Computed values

Crystal  Space group  System  Functional  Remark  Absolute Seebeck coefficient S(T = 900 K) at doping level N = 1e+18 cm⁻³ [μV K⁻¹]  Absolute Seebeck coefficient S(T = 900 K) at doping level N = 1e+19 cm⁻³ [μV K⁻¹]  Absolute Seebeck coefficient S(T = 900 K) at doping level N = 1e+20 cm⁻³ [μV K⁻¹]  Absolute Seebeck coefficient S(T = 900 K) at doping level N = 1e+21 cm⁻³ [μV K⁻¹]
barium cadmium tantalate (Ba₃CdTa₂O₉)  P3̄m1  electron transport  r2SCAN+SOC  -  -754  -557  -362  -189
thorium triselenide (ThSe₃)  P2₁/m  mobile holes (h⁺)  r2SCAN+SOC  The undoped crystal's own electrons and holes change the coefficient by 10 μV/K or more up to 10¹⁸ per cm³ at 900 K, and the second set's often at heavier doping and lower temperature too. Those values hang on the gap, and on giving electrons and holes the same relaxation time. r2SCAN usually makes a gap too narrow. HSE06 gives these bands a gap of 2.04 eV  736  580  382  188